MnIr3PtGa3 (No. 141) by r2SCAN meta-GGA → unit cell volume 901.8 Å³, number of formula units Z 8
TaRuZnNi (No. 47) by MACE-MPA-0 (machine-learned potential) → unit cell volume (4 atoms) 56.00 Å³
Na4CrAuO5 (No. 63) by PBE+U → unit cell volume (Z = 4) 601.9 Å³
NbVAs2 (No. 11) by r2SCAN meta-GGA → unit cell volume (Z = 2) 137.3 Å³
MnHgPb (No. 215) by DFT (PBE) → unit cell volume 294.5 Å³, number of formula units Z 4, volume per atom 24.54 Å³
InBN2 (No. 115) by DFT-LDA → unit cell volume 39.10 Å³, number of formula units Z 1
Na3YF6 (P21) by r2SCAN meta-GGA → unit cell volume 251.6 Å³, number of atoms in the cell 20
LaAuZn2Al (Imm2) by DFT (PBEsol) → unit cell volume (Z = 2) 197.7 Å³
Cu2ZnSiTe2Se2 (C2) by r2SCAN meta-GGA → unit cell volume (16 atoms) 381.1 Å³
KTl3 (No. 194) by r2SCAN meta-GGA → unit cell volume (Z = 2) 275.4 Å³
ZrTi2VSi8 (No. 25) by DFT (PBEsol) → unit cell volume (12 atoms) 170.8 Å³
RbNb(AsO4)2 (C2/m) by r2SCAN meta-GGA → unit cell volume 403.7 Å³, number of atoms in the cell 24